Zr3Cu3Al2 (No. 193) / r2SCAN / energy above the convex hull 92 meV/atom / cohesive energy of the solid 4.80 eV/atom / DOS at EF 0.72 per eV per atom / unrenormalised electronic heat capacity coefficient 13.60 mJ/(mol K²) / ρ 6.45 g/cc
Sn2SbSe6 (No. 12) / r2SCAN+rVV10 / energy above the convex hull 21 meV/atom / cohesive energy of the solid 3.24 eV/atom / DOS at EF 0.20 per eV per atom / unrenormalised electronic heat capacity coefficient 4.14 mJ/(mol K²) / ρ 5.80 g/cc / ΔEf with SOC -0.350 eV/atom